According to SCAN, the Ti-Mo-Ni compound Ti₂MoNi [No. 225] (in the Ti₂MoAl lattice) has a density of states within about 0.2 eV of the Fermi level of 0.475 states/eV per atom, a mean Fermi velocity of 3.354 10⁵ m/s, a spin polarisation near the Fermi level of 18.72 % and a largest spin moment on one atom of 0.355 μB.

At the BEEF-vdW level, the calcium ruthenium arsenide CaRuAs [No. 129] (in the BaRuAs lattice) shows a density of states within about 0.2 eV of the Fermi level of 0.655 states/eV per atom.